When CsF₆HfRb [P3m1] is calculated with MACE-MPA-0 (machine-learned potential), the unit cell volume is 179.5 Å³ and the number of atoms in the cell is 9.
When Ga₂Mg₃N₈P₂Zn [P1] is calculated with hybrid DFT (HSE06), the unit cell volume is 173.9 Å³, the number of formula units Z is 1 and the volume per atom is 10.87 Å³.
When Mg₃SSe₂ [Immm] is calculated with DFT (r2SCAN), the unit cell volume (Z = 2) is 234.2 Å³.
When BePbSb2 [I-42d] is calculated with HSEsol, the unit cell volume (16 atoms) is 451.2 Å³ and the volume per atom is 28.20 Å³.
We ran DFT (r2SCAN) on Ge₂TaVZr₂ [Immm] and found that its unit cell volume (Z = 2) is 212.2 Å³.
When Ge₄SSe₃ [Cmc2₁] is calculated with r2SCAN+rVV10, the unit cell volume is 737.5 Å³, the number of formula units Z is 4 and the volume per atom is 23.05 Å³.
We ran DFT (r2SCAN) on BiCu₂Sc₅ [P4/mmm] and found that its unit cell volume (Z = 1) is 164.6 Å³ and its volume per atom is 20.57 Å³.
When Li₃NbTe₄ [P4̄3m] is calculated with DFT (PBEsol), the unit cell volume is 276.5 Å³ and the number of formula units Z is 1.
When CuF₄K [C2/m] is calculated with DFT (r2SCAN), the unit cell volume (Z = 8) is 685.0 Å³ and the volume per atom is 14.27 Å³.
When CsNiO₂ [Cmcm] is calculated with r2SCAN+rVV10, the unit cell volume (Z = 4) is 339.0 Å³ and the volume per atom is 21.19 Å³.
When GdAlH6 [R-3m] is calculated with DFT (r2SCAN), the unit cell volume (hexagonal axes) is 206.3 Å³ and the number of formula units Z is 3.
We ran SevenNet-l3i5 (machine-learned potential) on C₄Hf₃Zr [P4/mmm] and found that its unit cell volume is 101.8 Å³ and its number of formula units Z is 1.
We ran DFT (r2SCAN) on BaGaNbO₅ [C2/c] and found that its unit cell volume is 463.0 Å³ and its number of formula units Z is 4.
We ran DFT (PBEsol) on IrN₂PdSr₂ [Pmmm] and found that its unit cell volume (Z = 1) is 109.0 Å³.
We ran SevenNet-0 (machine-learned potential) on OII-hafnium dioxide and found that its unit cell volume is 121.5 Å³ and its number of formula units Z is 4.
We ran r2SCAN+rVV10 on Li₂PtTe [F4̄3m] and found that its unit cell volume is 258.7 Å³, its number of formula units Z is 4 and its volume per atom is 16.17 Å³.